Calculated properties

r²SCAN+rVV10 shifted to the HSE06 gap predicts that Ag$_{8}$GeTe$_{6}$ in No. 31 has a calculated onset above band gap of 0.44 eV, an onset of direct absorption at 10 per μm of 2.09 eV, a direct absorption at 589 nm of 10 per μm and an efficiency of an ideal solar cell 0.5 μm thick by direct absorption of 18.7 %. r2SCAN gives FeMnV$_{2}$ in No. 225 an interband ε2 (0.5 eV) of 40, an interband ε2 (0.75 eV) of 48, an interband ε2 (1 eV) of 42, an interband ε2 (1.25 eV) of 23, an interband ε2 (1.5 eV) of 18 and an interband ε2 (2 eV) of 19. r²SCAN+U predicts that CaFeGaO4 in Cmcm (at 600 K) has a frequency below which heat is carried in 100 nm grains (50%) of 101 cm-1 and a frequency below which heat is carried in 100 nm grains (90%) of 259 cm-1. r2SCAN predicts that In$_{2}$CaSi$_{2}$O$_{8}$ in No. 14 has an elastic constant (C11) of 95.0 GPa, an elastic constant (C12) of 62.2 GPa, an elastic constant (C13) of 63.0 GPa, an elastic constant (C22) of 131 GPa, an elastic constant (C23) of 64.0 GPa and an elastic constant (C33) of 139 GPa. r2SCAN gives PdNi$_{3}$Zr$_{2}$HfAs$_{4}$ in No. 6 (remark: metallic, and in good metals electrons carry most of the heat) a bulk over shear modulus of 2.16, a longitudinal sound speed of 5.17 km/s, a transverse sound speed of 2.77 km/s, a mean sound speed of 3.09 km/s, a Debye temperature of 362 K and a minimum lattice thermal conductivity of 0.92 W/(m K). r2SCAN gives PbTl$_{2}$Pt$_{3}$Ca$_{3}$ in No. 38 a formation energy of -0.76 eV/atom. r2SCAN gives SnHf$_{2}$P in No. 194 an absorption of a small sphere in water (400 to 700 nm) of 14 μm²/μm³ and an absorption of a small sphere in water (700 to 1350 nm) of 5.9 μm²/μm³. MACE-MPA-0 (machine-learned potential) predicts that Cd2Mg3SSe4 in R3m has an elastic constant C44 of 14.21 GPa, a Poisson's ratio (Hill average) of 0.340, a longitudinal speed of sound in a polycrystal of 4.163 km/s, a transverse speed of sound in a polycrystal of 2.048 km/s and an elastic Debye temperature of 226.6 K. HSE06 predicts that cubic BaSnO3 in Pm-3m has a calculated band gap of 2.59 eV. As measured, it has a band gap of 3.1 eV (perovskite). PET-OMAD-S (machine-learned potential) gives Bi$_{4}$Pt$_{4}$Ti$_{3}$ in No. 121 (biaxial ε$_{∥}$ = -2%, (100) plane) a volume of 22.2 Å³/atom. r2SCAN predicts that Ba$_{2}$K$_{2}$OTe$_{2}$ in No. 139 has a formation energy of -1.89 eV/atom. r2SCAN predicts that CoLa$_{2}$SiGe in No. 8 has a calculated band gap of 0.00 eV. r²SCAN+U+rVV10 predicts that FeAlO2Cl2 in Pmm2 has a nearest neighbours (Al–O) of 1.89 Å, a nearest neighbours (Fe–O) of 1.94 Å, a nearest neighbours (Al–Cl) of 2.31 Å and a nearest neighbours (Fe–Cl) of 2.36 Å. r2SCAN predicts that the 119Sn Mössbauer spectrum of Sn$_{4}$ZnMn in No. 140 has an isomer shift against CaSnO3 or SnO2 (Sn) of 2.46 mm/s, a quadrupole splitting (Sn) of -0.73 mm/s, a field gradient Vzz (Sn) of 7.97 ×10²¹ V/m² and a field gradient's asymmetry (Sn) of 0.83. r2SCAN predicts that RuCo$_{2}$Y$_{2}$ in No. 15 has a density of 7.03 g/cm³, an energy above competing phases of 32 meV/atom, a cohesive energy of 4.99 eV/atom and a states at Fermi level of 0.67 per eV per atom. r2SCAN gives PtRhBaGe$_{2}$ in No. 119 a unscreened plasma energy of free electrons of 3.66 eV, a least unscreened plasma energy over polarisations of 3.18 eV, a lowest plasmon of 11.68 eV, a plasmonic quality −ε1/ε2 at 633 nm of 0.06, a sunlight absorbed by an opaque piece of 49 % and a daylight through a 10 nm film of 33 %. G₀W₀@r²SCAN predicts that hexagonal neodymium hydroxide (remark: 4f levels left out) has an excess of the least direct gap over the band gap by G0W0 from r2SCAN of 0.00 eV. r2SCAN predicts that Ni$_{4}$Y$_{3}$B$_{4}$C$_{3}$ in No. 139 has a plasma frequency of 3.14 eV, a rms Fermi velocity of 3.76 ×10⁵ m/s, a resistivity times mean free path of 20.9 ×10⁻¹⁶ Ω m², a lowest plasma frequency of 2.56 eV, a highest plasma frequency of 3.40 eV and a resistivity times mean free path along best axis of 18.1 ×10⁻¹⁶ Ω m². r2SCAN gives GaLaGe$_{2}$O$_{7}$ in No. 14 a mean Bader charge (La) of 2.27 e, a mean Bader charge (Ga) of 2.03 e, a mean Bader charge (Ge) of 2.48 e and a mean Bader charge (O) of -1.32 e. r²SCAN+rVV10 gives HgBaK$_{2}$Cl$_{6}$ in No. 146 a hole mass (in the ab plane) of 3.6 m_e and a hole mass (along c) of 3.2 m_e. optB86b-vdW gives In2Ga4AsN3Sb2 in P1 (remark: doubtful: it includes the strain energy of another functional's geometry) a formation energy of -0.04 eV/atom. r2SCAN predicts that SrGeAs$_{2}$O$_{8}$ in No. 12 has an electrons per atom (filled shells, Ge 4s) of 0.6, a band centre from the valence band top (filled shells, Ge 4s) of -8.72 eV, an electrons per atom (filled shells, Ge 4p) of 1.0, a band centre from the valence band top (filled shells, Ge 4p) of -5.70 eV, an electrons per atom (filled shells, As 4s) of 0.5 and a band centre from the valence band top (filled shells, As 4s) of -8.66 eV. r²SCAN+D3(BJ) gives a sheet of Li2TeCl6 in P-31m (3 layers) a cleavage energy of 0.20 J/m2. r²SCAN+rVV10 predicts that ThPt$_{2}$Se$_{4}$ in No. 12 has a shear modulus of 28 GPa and a Young's modulus of 74 GPa.